Experiment gives LaPO4 (P21/c) a band gap of 8.7 eV. With r2SCAN, we obtain for LaPO4 in No. 63 a calculated band gap of 5.43 eV.
Calculations on CrRh2 in No. 63 with PBEsol yield a N(E) within ~0.2 eV of EF of 0.865 states/eV per atom, a GH of 154.1 GPa, a VRH Young's modulus of 394.0 GPa, a Poisson's ratio (Voigt–Reuss–Hill average) of 0.278, a longitudinal acoustic velocity (polycrystalline average) of 6.694 km/s and a transverse wave speed cT in a polycrystalline solid of 3.711 km/s.
Calculations on Y2WCrSi2C in Cm with r2SCAN yield a principal EFG component Vzz at the C site of -3.02 ×10²¹ V/m² and an EFG asymmetry (C) of 0.53.
With r²SCAN+rVV10 with HSE06 band edges, we obtain for WS2 (0001) (P63/mmc) covered by MgI2 (0001) (P-3m1), lattice match 2 a hole barrier from MgI2 into WS2 of -1.28 eV and an electron barrier from WS2 into MgI2 of 1.35 eV.
Calculations on PbSn3O8 in P-421m with r2SCAN (remark: no self-trapped carrier was found) yield an electron self-trapping energy of 0.00 eV.
With r2SCAN, we obtain for LaRh3Al2 in P6/mmm (remark: metallic, and in good metals electrons carry most of the heat) a Pugh's ratio B/G of 1.98, a longitudinal speed of sound of 5.54 km/s, a shear sound velocity of 3.04 km/s, an average sound velocity of 3.39 km/s, a Debye temperature TD of 389 K and a minimum lattice thermal conductivity κ_min of 0.96 W m-1 K-1.
Calculations on CaCuO2 in No. 14 with r2SCAN yield a mean atomic volume of 11.9 A^3/atom.
With r2SCAN, we obtain for YbRh2SiP in No. 107 a mean atomic volume of 15.7 A^3/atom.
Calculations on Al2VBr8 in No. 15 with r²SCAN+U+rVV10 yield an avg. spin mag. moment per V (own + induced) of 3 μ_B.
Calculations on CmBN2 in R-3c with r2SCAN yield a number of 2p electrons per nitrogen atom in filled states of 4.1 and an occupied N 2p band centre relative to the VBM of -2.81 eV.
Calculations on W2MoMn3B4 in No. 38 with r2SCAN yield a shear modulus of 192 GPa, a Young modulus of 463 GPa, a Poisson's ratio (μ) of 0.21, a D_calc of 10.9 g/cm³, a modulus of hydrostatic compression of 264 GPa and a universal elastic anisotropy index of 0.21.
With r2SCAN, we obtain for Cu12GaGe3 in P4/mmm a free-carrier plasma frequency of 7.38 eV, an rms Fermi velocity ⟨v_F²⟩^(1/2) of 9.46 ×10⁵ m/s, a resistivity–mean free path product (ρλ) of 8.83 ×10⁻¹⁶ Ω m², a lowest Drude plasma frequency of 6.47 eV, a maximum plasma energy ħω_p of 7.80 eV and a product of resistivity and electron mean free path along the most favourable axis of 7.96 ×10⁻¹⁶ Ω m².
With r2SCAN, we obtain for SrMgRh in No. 139 a number of 4d electrons per rhodium atom in filled states of 9.1 and a rhodium 4d band centre (filled states only, Fermi level at zero) of -1.62 eV.
With PET-OMat-S (machine-learned potential), we obtain for Cu2CdGeSe2Te2 in No. 42 (uniaxial [100] strain of -2.4%) a mean atomic volume of 26.4 A^3/atom.
With r2SCAN, we obtain for MgRhPt6 in No. 123 a mean imaginary part of the interband dielectric function from 800 to 2500 nm of 62.
Calculations on FeCo2AlC in No. 123 ((100)-plane biaxial strain: +2%) with LDA yield a total magnetic moment per atom of 0.15 μ_B/atom.